r²SCAN gives La2ZnGe2 (space group C2/m) a nearest neighbours (Zn–Ge) of 2.44 Å and a nearest neighbours (La–Ge) of 3.13 Å.
r²SCAN gives the (001) surface of Li2Ti3Pd2AgIn3 (space group Imm2) (remark: may be polar) a surface energy of 1.39 J/m².
r²SCAN predicts that ScNi4Au (space group F-43m) (+1.2% uniaxial strain along [111]) has a density of states within about 0.2 eV of the Fermi level of 0.945 states/eV per atom, an energy relative to the unstrained cell of 1.335 meV/atom and a uniaxial stress, positive in tension of 2.765 GPa.
HSE predicts that monoclinic InNp2Rb3S6 (space group C2/m) has a calculated least direct gap of 1.27 eV.
r²SCAN+rVV10 predicts that C14H18N2S6 (space group P-1) has an electron mass (at 3° from b) of 1.9 m_e and an electron mass (at 4° from a) of 21 m_e.
r²SCAN+D4 gives tetragonal In3Ru (space group P42/mnm) a calculated least direct gap of 0.77 eV.
r²SCAN gives triclinic Li7Nb12O24 (space group P-1) (remark: metallic, and in good metals electrons carry most of the heat) a bulk over shear modulus of 1.73, a longitudinal sound speed of 6.33 km/s, a transverse sound speed of 3.62 km/s, a mean sound speed of 4.02 km/s, a Debye temperature of 540 K and a minimum lattice thermal conductivity of 1.5 W/(m K).
r²SCAN+rVV10 gives AuS2Cl2 (space group P-1) an electrons per atom (filled shells, Au 5d) of 9.2, a band centre from the valence band top (filled shells, Au 5d) of -4.07 eV, an electrons per atom (filled shells, S 3p) of 4.1, an electrons per atom (filled shells, Cl 3p) of 5.4 and a band centre from the valence band top (filled shells, Cl 3p) of -2.85 eV.
r²SCAN+D3(BJ) predicts that a sheet of BaBi2F12 (space group P-1) (1 layer) has a cleavage energy of 0.28 J/m².
r²SCAN predicts that tetragonal Au3Ba2Ge4In (space group P-4m2) (remark: metallic, and in good metals electrons carry most of the heat) has a bulk over shear modulus of 2.49, a longitudinal sound speed of 3.45 km/s, a transverse sound speed of 1.77 km/s, a mean sound speed of 1.98 km/s, a Debye temperature of 206 K and a minimum lattice thermal conductivity of 0.48 W/(m K).
optB88-vdW gives cubic AlNiPtTi (space group F-43m) a volume of 14.2 Å³ per atom.
r²SCAN gives tetragonal BaIn6Sn2 (space group P4/mmm) an absorption of a small sphere in water (400 to 700 nm) of 9.6 μm²/μm³ and an absorption of a small sphere in water (700 to 1350 nm) of 2.4 μm²/μm³.
HSE12 gives substitutional Y on the Mo site in monoclinic Al5Mo (space group C2/c) (1 out of 6) a density of states within about 0.4 eV of the Fermi level of 0.171 states/eV per atom.
r²SCAN gives the (112) tetragonal AgCaGe2Pd surface (space group I-4m2) (top layer Ge, then CaPdAg) a tensile surface stress averaged over directions of 0.9 N/m.
r²SCAN+rVV10 gives ZrS2 on PtTeS a binding energy of 14.4 meV/Å², a spacing of 3.22 Å and an interface dipole of -0.0375 eV.
r²SCAN predicts that tetragonal CrFeNi2 (space group P4/mmm) has a formation energy of -0.03 eV per atom.